Computed values

Task: estimate the BLYP result for Rh7W [Fm-3m, No. 225].
Answer: density of states within about 0.2 eV of the Fermi level 1.127 states/eV per atom

Task: estimate the r²SCAN result for In2AuAg [Amm2, No. 38].
Answer: density of states within about 0.2 eV of the Fermi level 0.291 states/eV per atom, Drude plasma energy (mean over directions) 7.513 eV and resistivity times mean free path, ρλ (mean over directions) 11.27 10⁻¹⁶ Ω m²

Q: What does rev-vdW-DF2 give for Ga4NP2Sb [Pmm2, No. 25]?
A: The density of states within about 0.2 eV of the Fermi level is 0.185 states/eV per atom.

Task: estimate the r²SCAN+SOC result for Ag4SnSb [P4/mmm] (remark: doubtful).
Answer: density of states within about 0.2 eV of the Fermi level 0.329 states/eV per atom

Task: estimate the HSE12 result for MnFe [Pmma].
Answer: density of states within about 0.2 eV of the Fermi level 0.633 states/eV per atom and mean Fermi velocity 5.171 10⁵ m/s

Task: estimate the HSE06 result for GaNiFe2 inverse Heusler alloy (constrained to the Fe2NiSi lattice).
Answer: density of states within about 0.2 eV of the Fermi level 0.408 states/eV per atom, spin polarisation near the Fermi level -37.48 % and largest spin moment on one atom 3.087 μB

Q: What does MN12-SX give for Ta2BeNb3 [R-3m]?
A: The density of states within about 0.2 eV of the Fermi level is 0.645 states/eV per atom.

Q: What does HSE06 give for CuV [Pmma, No. 51]?
A: The density of states within about 0.2 eV of the Fermi level is 0.511 states/eV per atom and the mean Fermi velocity is 3.863 10⁵ m/s.